First-principles data

* Lu2Cr2C3 (space group C2/m): r2SCAN meta-GGA intraband plasma frequency 2.16 eV, r.m.s. Fermi speed 2.59 ×10⁵ m/s, product of resistivity and mean free path 28.1 ×10⁻¹⁶ Ω m², minimum plasma frequency 1.45 eV, maximum plasma frequency 2.98 eV, figure of merit ρλ along the optimal transport axis 15.1 ×10⁻¹⁶ Ω m²
* Cr3Sn2Se6 (space group C2/m): r2SCAN meta-GGA intraband plasma frequency 2.19 eV, r.m.s. Fermi speed 3.53 ×10⁵ m/s, product of resistivity and mean free path 40.8 ×10⁻¹⁶ Ω m², minimum plasma frequency 1.57 eV, maximum plasma frequency 2.87 eV, figure of merit ρλ along the optimal transport axis 27.1 ×10⁻¹⁶ Ω m²
* Fe2Ni9Sb (space group P4/mmm): r2SCAN meta-GGA intraband plasma frequency 2.40 eV, r.m.s. Fermi speed 2.20 ×10⁵ m/s, product of resistivity and mean free path 22.8 ×10⁻¹⁶ Ω m², minimum plasma frequency 1.10 eV, maximum plasma frequency 2.83 eV, figure of merit ρλ along the optimal transport axis 17.0 ×10⁻¹⁶ Ω m²
* Pd5ZnAl2 (space group Pbam): r2SCAN meta-GGA intraband plasma frequency 3.85 eV, r.m.s. Fermi speed 6.22 ×10⁵ m/s, product of resistivity and mean free path 22.0 ×10⁻¹⁶ Ω m², minimum plasma frequency 3.46 eV, maximum plasma frequency 4.39 eV, figure of merit ρλ along the optimal transport axis 18.1 ×10⁻¹⁶ Ω m²
* YPt2Al2 (space group I4/mmm): r2SCAN meta-GGA intraband plasma frequency 6.18 eV, r.m.s. Fermi speed 7.36 ×10⁵ m/s, product of resistivity and mean free path 9.78 ×10⁻¹⁶ Ω m², minimum plasma frequency 5.02 eV, maximum plasma frequency 6.68 eV, figure of merit ρλ along the optimal transport axis 8.15 ×10⁻¹⁶ Ω m²
* HfVAs (space group Pnma): r2SCAN meta-GGA intraband plasma frequency 1.84 eV, r.m.s. Fermi speed 2.38 ×10⁵ m/s, product of resistivity and mean free path 36.7 ×10⁻¹⁶ Ω m², minimum plasma frequency 1.69 eV, maximum plasma frequency 1.95 eV, figure of merit ρλ along the optimal transport axis 33.1 ×10⁻¹⁶ Ω m²
* Y3Ir2AuZn3 (space group P-62m): r2SCAN meta-GGA intraband plasma frequency 3.40 eV, r.m.s. Fermi speed 4.14 ×10⁵ m/s, product of resistivity and mean free path 20.3 ×10⁻¹⁶ Ω m², minimum plasma frequency 2.81 eV, maximum plasma frequency 4.35 eV, figure of merit ρλ along the optimal transport axis 11.3 ×10⁻¹⁶ Ω m²
* Li2MgPd2In2 (space group R-3m): r2SCAN meta-GGA intraband plasma frequency 6.27 eV, r.m.s. Fermi speed 9.60 ×10⁵ m/s, product of resistivity and mean free path 12.6 ×10⁻¹⁶ Ω m², minimum plasma frequency 6.07 eV, maximum plasma frequency 6.37 eV, figure of merit ρλ along the optimal transport axis 12.3 ×10⁻¹⁶ Ω m²
* Ag4InBi (space group F-43m): r2SCAN meta-GGA intraband plasma frequency 5.72 eV, r.m.s. Fermi speed 9.19 ×10⁵ m/s, product of resistivity and mean free path 15.5 ×10⁻¹⁶ Ω m²
* Hf2AuZn (space group P4/mmm): r2SCAN meta-GGA intraband plasma frequency 5.46 eV, r.m.s. Fermi speed 5.95 ×10⁵ m/s, product of resistivity and mean free path 10.2 ×10⁻¹⁶ Ω m², minimum plasma frequency 5.02 eV, maximum plasma frequency 5.67 eV, figure of merit ρλ along the optimal transport axis 9.13 ×10⁻¹⁶ Ω m²
* Nb2Cu (space group P4/nmm): r2SCAN meta-GGA intraband plasma frequency 4.95 eV, r.m.s. Fermi speed 4.69 ×10⁵ m/s, product of resistivity and mean free path 10.1 ×10⁻¹⁶ Ω m², minimum plasma frequency 4.22 eV, maximum plasma frequency 5.27 eV, figure of merit ρλ along the optimal transport axis 8.71 ×10⁻¹⁶ Ω m²
* Sr2PdZnGa2 (space group Ibam): r2SCAN meta-GGA intraband plasma frequency 3.16 eV, r.m.s. Fermi speed 3.89 ×10⁵ m/s, product of resistivity and mean free path 21.0 ×10⁻¹⁶ Ω m², minimum plasma frequency 2.18 eV, maximum plasma frequency 3.65 eV, figure of merit ρλ along the optimal transport axis 16.3 ×10⁻¹⁶ Ω m²
* ZrPd6Cu (space group P4/mmm): r2SCAN meta-GGA intraband plasma frequency 4.23 eV, r.m.s. Fermi speed 4.00 ×10⁵ m/s, product of resistivity and mean free path 12.9 ×10⁻¹⁶ Ω m², minimum plasma frequency 3.88 eV, maximum plasma frequency 4.39 eV, figure of merit ρλ along the optimal transport axis 12.1 ×10⁻¹⁶ Ω m²
* ScPd2Au8 (space group C2/m): r2SCAN meta-GGA intraband plasma frequency 4.42 eV, r.m.s. Fermi speed 5.71 ×10⁵ m/s, product of resistivity and mean free path 15.3 ×10⁻¹⁶ Ω m², minimum plasma frequency 4.08 eV, maximum plasma frequency 4.66 eV, figure of merit ρλ along the optimal transport axis 13.5 ×10⁻¹⁶ Ω m²
* Mg2Ir3PdSi4 (space group P-4m2): r2SCAN meta-GGA intraband plasma frequency 3.94 eV, r.m.s. Fermi speed 5.15 ×10⁵ m/s, product of resistivity and mean free path 17.5 ×10⁻¹⁶ Ω m², minimum plasma frequency 2.91 eV, maximum plasma frequency 4.37 eV, figure of merit ρλ along the optimal transport axis 14.2 ×10⁻¹⁶ Ω m²
* Mn3RhSe6 (space group R3): r2SCAN meta-GGA intraband plasma frequency 1.54 eV, r.m.s. Fermi speed 2.65 ×10⁵ m/s, product of resistivity and mean free path 60.2 ×10⁻¹⁶ Ω m², minimum plasma frequency 1.51 eV, maximum plasma frequency 1.59 eV, figure of merit ρλ along the optimal transport axis 58.4 ×10⁻¹⁶ Ω m²
* La2Ge (space group Pnma): r2SCAN meta-GGA intraband plasma frequency 1.82 eV, r.m.s. Fermi speed 2.47 ×10⁵ m/s, product of resistivity and mean free path 38.3 ×10⁻¹⁶ Ω m², minimum plasma frequency 1.26 eV, maximum plasma frequency 2.25 eV, figure of merit ρλ along the optimal transport axis 25.3 ×10⁻¹⁶ Ω m²
* CoFeS3 (space group Cmc21): r2SCAN meta-GGA intraband plasma frequency 1.57 eV, r.m.s. Fermi speed 2.26 ×10⁵ m/s, product of resistivity and mean free path 49.4 ×10⁻¹⁶ Ω m², minimum plasma frequency 0.42 eV, maximum plasma frequency 2.15 eV, figure of merit ρλ along the optimal transport axis 29.7 ×10⁻¹⁶ Ω m²
* Hf3Rh2Sn3 (space group P-62m): r2SCAN meta-GGA intraband plasma frequency 3.48 eV, r.m.s. Fermi speed 4.37 ×10⁵ m/s, product of resistivity and mean free path 19.4 ×10⁻¹⁶ Ω m², minimum plasma frequency 3.01 eV, maximum plasma frequency 4.28 eV, figure of merit ρλ along the optimal transport axis 14.1 ×10⁻¹⁶ Ω m²
* La6As2P3Te (space group C2/m): r²SCAN+rVV10 intraband plasma frequency 2.69 eV, r.m.s. Fermi speed 6.12 ×10⁵ m/s, product of resistivity and mean free path 42.5 ×10⁻¹⁶ Ω m², minimum plasma frequency 2.44 eV, maximum plasma frequency 2.90 eV, figure of merit ρλ along the optimal transport axis 37.2 ×10⁻¹⁶ Ω m²
* Zr6NbPd5 (space group Immm): r2SCAN meta-GGA intraband plasma frequency 3.73 eV, r.m.s. Fermi speed 3.20 ×10⁵ m/s, product of resistivity and mean free path 12.0 ×10⁻¹⁶ Ω m², minimum plasma frequency 3.42 eV, maximum plasma frequency 3.93 eV, figure of merit ρλ along the optimal transport axis 10.6 ×10⁻¹⁶ Ω m²
* ZrTiAu2Ge4 (space group P4mm): r2SCAN meta-GGA intraband plasma frequency 3.84 eV, r.m.s. Fermi speed 4.96 ×10⁵ m/s, product of resistivity and mean free path 17.3 ×10⁻¹⁶ Ω m², minimum plasma frequency 3.56 eV, maximum plasma frequency 3.97 eV, figure of merit ρλ along the optimal transport axis 16.7 ×10⁻¹⁶ Ω m²
* YRu (space group P63/mmc): r2SCAN meta-GGA intraband plasma frequency 5.30 eV, r.m.s. Fermi speed 7.96 ×10⁵ m/s, product of resistivity and mean free path 15.1 ×10⁻¹⁶ Ω m², minimum plasma frequency 2.66 eV, maximum plasma frequency 8.38 eV, figure of merit ρλ along the optimal transport axis 6.62 ×10⁻¹⁶ Ω m²
* Co3Ga2Al2 (space group R-3m): r2SCAN meta-GGA intraband plasma frequency 3.09 eV, r.m.s. Fermi speed 3.21 ×10⁵ m/s, product of resistivity and mean free path 18.8 ×10⁻¹⁶ Ω m², minimum plasma frequency 2.30 eV, maximum plasma frequency 3.42 eV, figure of merit ρλ along the optimal transport axis 15.9 ×10⁻¹⁶ Ω m²